Computed values

monoclinic NaGeVSe3 (space group No. 11)
functional: r²SCAN+rVV10
Curie temperature T_C: 125 K
magnetic transition temperature from mean-field theory (MFT): 850 K
Weiss temperature θ_W: 850 K
spin-wave bandwidth: 376 meV

triclinic CuCs2I8 (space group No. 2)
functional: r²SCAN+rVV10 shifted to the HSE06 gap
theoretical offset of the absorption onset above the band gap: 0.09 eV
energy at which direct absorption first reaches 10 per micrometre: 1.27 eV
589 nm absorption coefficient due to k-conserving transitions: 9.2 per μm
η_max of an ideal 0.5 μm thick solar cell (direct transitions only): 29.7 %

tetragonal Rh9CrNb2 (space group No. 123)
functional: r²SCAN
mean atoms-in-molecules (AIM) charge on Nb: 1.50 e
mean atoms-in-molecules (AIM) charge on Cr: 1.02 e
mean atoms-in-molecules (AIM) charge on Rh: -0.45 e

Ho5Co2Bi (space group I4/mcm)
functional: r²SCAN+rVV10
density: 10.04 g cm⁻³
energy relative to the most stable decomposition products: 53 meV/atom
DOS at E_F: 0.61 per eV per atom

CaCu2O3 (space group Cmmm)
functional: r²SCAN+U
average volume per atom: 11.9 Å³/atom

tetragonal Rh4SrSi3 (space group No. 123), neutral Si antisite on the Rh site (SiRh), 32-atom supercell
functional: r²SCAN
electronic density of states near the Fermi level (within about 0.4 eV): 0.354 states/eV per atom

tetragonal Sn2Pd8As (space group No. 123)
functional: r²SCAN
optical reflectivity R at 450 nm: 59 %
optical reflectivity R at 550 nm: 64 %
optical reflectivity R at 633 nm: 65 %
optical reflectivity R at 650 nm: 65 %

trigonal TaHfLaO6 (space group No. 163), p-type carriers
functional: HSE06 + spin-orbit coupling
600 K Seebeck coefficient when doped to 1e+18 carriers per cubic centimeter: 775 μV K⁻¹
600 K Seebeck coefficient when doped to 1e+19 carriers per cubic centimeter: 577 μV K⁻¹
600 K Seebeck coefficient when doped to 1e+20 carriers per cubic centimeter: 379 μV K⁻¹
600 K Seebeck coefficient when doped to 1e+21 carriers per cubic centimeter: 185 μV K⁻¹

hexagonal BiTiSe2 (space group No. 187)
functional: PBEsol
remark: doubtful
electronic density of states near the Fermi level (within about 0.2 eV): 0.665 states/eV per atom

tetragonal C12H12Ag2N8Zn (space group No. 114)
functional: r²SCAN+rVV10 shifted to the HSE06 gap
ordinary-ray index of refraction at a wavelength of 589 nm: 1.82
refractive index for 589 nm light polarised parallel to the c-axis: 1.81

In2Te5 (space group I4/m), electrons
functional: HSE06 + spin-orbit coupling
600 K Seebeck coefficient when doped to 1e+18 carriers per cubic centimeter: -607 μV K⁻¹
600 K Seebeck coefficient when doped to 1e+19 carriers per cubic centimeter: -410 μV K⁻¹
600 K Seebeck coefficient when doped to 1e+20 carriers per cubic centimeter: -229 μV K⁻¹
600 K Seebeck coefficient when doped to 1e+21 carriers per cubic centimeter: -90 μV K⁻¹

cubic BaZrO3 (space group Pm-3m)
functional: r²SCAN
centre of the most intense infrared absorption band: 198 1/cm
integrated intensity of the strongest infrared absorption band: 3335 km/mol
sum of infrared (IR) band intensities: 6862 km/mol
highest polar longitudinal optical phonon frequency: 691 1/cm

tetragonal CuNi14Ti (space group No. 123)
functional: r²SCAN + spin-orbit coupling
magnetization due to electron spin: 0.53 T

α-bismuth arsenate
functional: r²SCAN
elastic tensor component C11: 207 GPa
elastic tensor component C12: 54.4 GPa
elastic tensor component C13: 56.0 GPa
elastic tensor component C22: 107 GPa
elastic tensor component C23: 64.6 GPa
elastic tensor component C33: 157 GPa

rhombohedral Pu3BiNa4S8 (space group No. 166), temperature: 300 K
functional: r²SCAN
intragrain lattice thermal conductivity along a for a grain size of 100 nm: 1.9 W/(m K)
b-axis lattice thermal conductivity of a single 100 nm grain: 1.9 W/(m K)
c-axis κ_ph within one 100 nm crystallite: 0.75 W/(m K)

LaSi2NbO8 (space group I-4m2)
functional: PBEsol
remark: doubtful: two programs disagree under PBEsol
m_e*: 3.26 mₑ

tetragonal Tm4Na5Si4O16F (space group No. 82), temperature: 300 K
functional: r²SCAN
lattice thermal conductivity κ_L: 2.0 W/(m K)
monoisotopic lattice thermal conductivity: 2.0 W/(m K)
κ_ph with boundary scattering for 100 nm grains: 1.7 W/(m K)
phonon thermal diffusivity: 0.74 mm²/s
volumetric heat capacity at constant volume: 2.63 MJ/(m³ K)
heat-capacity-weighted anharmonic linewidth (% of frequency): 3.5

Na3Ag2Br5 (space group I4/mmm)
functional: r²SCAN+rVV10
E above hull: 8 meV/atom
cohesion energy: 2.96 eV/atom
density: 4.61 g cm⁻³

tetragonal CoMoTi6 (space group No. 139)
functional: r²SCAN
total magnetic moment per atom: 0.00 μ_B/atom

tetragonal SnGeSi4 (space group No. 119), +3.6% [110]/[001] shear strain
functional: r²SCAN
lowest optical-branch frequency at the BZ center (negative for an imaginary mode): 86.29 1/cm

trigonal MnBiNaCl6 (space group No. 163)
functional: r²SCAN+U+rVV10
shear modulus: 11.1 GPa
Young's modulus: 29.1 GPa
Poisson's ratio σ: 0.31
density: 3.55 g cm⁻³
hydrostatic bulk modulus: 24.6 GPa
universal anisotropy: 0.22

wurtzite gallium nitride, Mo hopping between interstitial positions, 3+ charge state, unpaired electrons: 3
functional: HSE06
remark: If the spin changes on the way, to 1 unpaired electrons, the barrier in r2SCAN could be as low as 1.70 eV; If the spin changes on the way, to 1 unpaired electrons, the barrier in HSE06 could be as low as 1.93 eV
migration barrier within the (0 0 1) plane: 2.05 eV

rhombohedral Bi3SbTe6 (space group No. 160)
functional: r²SCAN+rVV10
ΔE_f: -0.23 eV/atom

TiMoN2 (space group P-6m2), (20-21) surface
functional: r²SCAN
surface energy per unit area: 2.52 J/m2

tetragonal Al8Zn (space group No. 139)
functional: r²SCAN
partial DOS of Zn 3d states at E_F per eV and Zn atom: 0.018
partial DOS of Al 3p states at E_F per eV and Al atom: 0.23

rhombohedral Sc4Ba3O9 (space group No. 148), temperature: 300 K
functional: r²SCAN
phononic part of the thermal conductivity for heat flow along the crystallographic a axis: 2.6 W/(m K)
κ_ph ∥ b: 2.6 W/(m K)
c-axis lattice thermal conductivity: 2.5 W/(m K)

LaAuAl (space group P-6m2)
functional: r²SCAN
theoretical band gap: 0.00 eV

monoclinic Sr5Ge2N6 (space group No. 15), vacancy on the Sr sublattice (VSr), site (0.16, 0.41, 0.72), multiplicity 8, Wyckoff letter f
functional: HSE06
remark: further charges may be stable
(-/2-) charge transition level above the VBM: 0.70 eV
(-/2-) charge transition level below the CBM: 1.81 eV

monoclinic CuFe2P4O14 (space group No. 14)
functional: r²SCAN+U
elastic tensor component C11: 147 GPa
elastic tensor component C12: 41.6 GPa
elastic tensor component C13: 26.0 GPa
elastic tensor component C22: 114 GPa
elastic tensor component C23: 21.5 GPa
elastic tensor component C33: 139 GPa

monoclinic NbMoAs3 (space group No. 12), biaxially strained by -2.4% in the (100) plane
functional: PBEsol+DMFT
largest persistent d-electron local moment in the paramagnet: 0.132 μB
instantaneous d-shell moment (maximum over sites): 1.760 μB
m*/m_band: 1.102

Ir2Be2Zn (space group I4/mmm), (110) surface
functional: RPBE
E_ads(O) from RPBE: -0.29 eV

tetragonal GaPd6Te (space group No. 123)
functional: r²SCAN
principal component of the electric field gradient at the gallium site: -0.37 ×10²¹ V/m²
electric field gradient asymmetry η at the gallium nucleus: 0.00
magnitude of e²qQ/h at the Ga site: 1.52 MHz
highest pure quadrupole resonance frequency of gallium: 0.759 MHz
principal component of the electric field gradient at the tellurium site: 12.7 ×10²¹ V/m²
electric field gradient asymmetry η at the tellurium nucleus: 0.00